Calculated properties

[r2SCAN, against HSE06's band edges] ZnHfN2 (space group P3m1), interstitial O: defect's acceptor level, above the valence-band top = 1.45 eV, defect's deepest level, from the nearer band edge = 1.45 eV
[r2SCAN+rVV10, against HSE06's band edges] In4P4SZn (space group No. 160), Fe_In: defect's acceptor level, above the valence-band top = 0.59 eV, defect's deepest level, from the nearer band edge = 0.59 eV
[a hydrogen-like model (on r2SCAN+rVV10's band mass)] CaMgP2Sr (space group No. 36), Na_Ca (remark: a hydrogen-like estimate): defect's acceptor level, above the valence-band top = 0.03 eV, defect's deepest level, from the nearer band edge = 0.03 eV
[a hydrogen-like model (on r2SCAN's band mass)] Ge4Se3S (space group Pmn21), N on S's site (remark: a hydrogen-like estimate): defect's acceptor level, above the valence-band top = 0.00 eV, defect's deepest level, from the nearer band edge = 0.00 eV
[r2SCAN, against HSE06's band edges] zinc-blende AlP (space group No. 216), O_i: defect's acceptor level, above the valence-band top = 1.73 eV, defect's deepest level, from the nearer band edge = 0.56 eV
[r2SCAN, against HSE06's band edges] O5Sc2Sr2 (space group No. 12), K_Sr: defect's acceptor level, above the valence-band top = 1.21 eV, defect's deepest level, from the nearer band edge = 1.21 eV
[r2SCAN, against HSE06's band edges] AlNOZn (space group No. 84), Be_Al: defect's acceptor level, above the valence-band top = 1.48 eV, defect's deepest level, from the nearer band edge = 1.48 eV
[a hydrogen-like model (on r2SCAN's band mass)] Bi4O4Se3 (space group No. 38), N_O (remark: a hydrogen-like estimate): defect's acceptor level, above the valence-band top = 0.00 eV, defect's deepest level, from the nearer band edge = 0.00 eV
[r2SCAN, against HSE06's band edges] ordered Sc0.25Al0.75N (space group No. 8), Al_i: defect's acceptor level, above the valence-band top = 4.75 eV